Calculated properties

[LAK] La2FePdGe4 (space group Amm2), no spin (remark: doubtful: it includes the strain energy of another functional's geometry): energy relative to the ferromagnetically initialized state = 679.0 meV per Fe atom
[SCAN] MgGeP2 (space group I-42d): hole effective mass (harmonic mean over directions) = 0.303 m₀
[r²SCAN with HSE06 band edges] NaErS2 (space group R-3m), Mg_{Er} defect: zero-phonon energy for electron capture at a centre of charge 0 = 2.75 eV, reorganization energy for electron capture by the q = 0 defect = 0.71 eV, ⟨ħω⟩ (e⁻ capture, initial q = 0) = 26 meV, HR factor S, lower limit (e⁻ capture, charge state 0) = 27.6, classical energy barrier to non-radiative electron capture by the defect in charge state 0 = 1.46 eV, photoluminescence peak energy for radiative recombination of a conduction-band electron with the defect in charge state 0 = 2.04 eV
[r²SCAN + spin-orbit coupling] AlRhF6 (space group R-3), n-type carriers (remark: The electrons are so heavy that they may hop rather than move in bands, which the calculation assumes): (PF/τ)_max (300 K) = 17 ×10¹⁰ W/(m K² s), (PF/τ)_max (600 K) = 18 ×10¹⁰ W/(m K² s), (PF/τ)_max (900 K) = 15 ×10¹⁰ W/(m K² s)
[r²SCAN+rVV10] SnSeS (space group P63mc), S/Se site exchange, charge: 0: energy cost of swapping two nearby atoms = -0.10 eV
[r²SCAN] Y3Rh3Ga (space group Cmcm): reflectance at 450 nm = 48 %, reflectance at 550 nm = 47 %, reflectance at 633 nm = 55 %, reflectance at 650 nm = 55 %
[r²SCAN] Hf2TiNiPd3As4 (space group Pm): maximum ρλ over the transport axes = 272 ×10⁻¹⁶ Ω m²
[MACE-MPA-0+D3(BJ) (machine-learned potential)] AlO (space group I4/mmm): heat of formation = -2.5 eV atom⁻¹
[r²SCAN+rVV10] C10H24N2O2 (space group P21): elastic constant C46 = -0.3 GPa
[r²SCAN+U] LaYCr2O8 (space group I-4m2): electric field gradient (EFG) V_zz at lanthanum nuclei = 1.18 ×10²¹ V/m², asymmetry parameter of the electric field gradient at La = 0.00, unsigned quadrupole coupling constant (QCC) of La = 5.87 MHz, highest La NQR frequency = 1.26 MHz, electric field gradient (EFG) V_zz at yttrium nuclei = 1.01 ×10²¹ V/m², asymmetry parameter of the electric field gradient at Y = 0.00
[r²SCAN] NbMoSn4 (space group I4/mcm), Al substituting for Sn, 6.25% Al: mean density of states in a window of roughly ±0.4 eV centred on E_F = 0.573 states/eV per atom
[r²SCAN, with independent particles] Sr3Ge2N2 (space group P21/m): film extinction coefficient at 248 nm = 1.45, Re(ñ) of the film at 248 nm = 1.84
[r²SCAN] Ti4CrN4 (space group I4/m), +3.6% biaxial strain in the (001) plane: lattice parameter along the a axis = 6.829 Å, lattice parameter c = 4.162 Å, D_calc = 5.125 g/cc, mean nearest-neighbour distance = 2.031 Å, shortest center-to-vertex distance in the Ti coordination polyhedron = 2.018 Å, longest Ti–X distance (X = first-shell neighbor) = 2.275 Å
[PET-OMat-S (machine-learned potential)] TiNbMoCu (space group Pmmm), periodic 2/2 multilayer: mean atomic volume = 16 Å³ per atom
[r²SCAN+rVV10 with HSE06 band edges] Sr2ZnSbP (space group P21/m), Al_{Zn} defect, in the growth limit that most favours this defect: energy of defect formation with the Fermi level at the gap centre = 0.85 eV
[HSE06 with r²SCAN's spin-orbit shift] bilayer with SnS2 on top of ZrNCl: calculated bandgap of ZrNCl = 2.88 eV, calculated bandgap of SnS2 = 2.46 eV